Computed values

- monoclinic RbBS3 (space group P2_1/c, #14), P_S defect, Wyck. 4e, frac. coords [0.43, 0.68, 0.67]: r2SCAN with HSE06 band edges transition level ε(+/0) measured from the VBM 0.86 eV, transition level ε(+/0) measured down from the CBM 2.61 eV, transition level ε(0/-) measured from the VBM 1.30 eV, transition level ε(0/-) measured down from the CBM 2.17 eV
- orthorhombic nickel palladium silicide (Ni2PdSi) (space group Cmcm, #63): DFT (r2SCAN) partial DOS of Ni 3d states at E_F per eV and Ni atom 0.61, partial DOS of Pd 4d states at E_F per eV and Pd atom 0.24, partial DOS of Si 3p states at E_F per eV and Si atom 0.29